Calculated properties

HfFe4Al8 in I4/mmm, no. 139
functional: DFT-PBEsol
current-weighted carrier mean free path ℓ (300 K): 12 nm
current spin polarization (majority spin positive): 46 %

GdNi2P2 in I4/mmm
functional: DFT-PBEsol
current-weighted carrier mean free path ℓ (300 K): 9.8 nm
absolute spin polarisation of the current: 0.0 %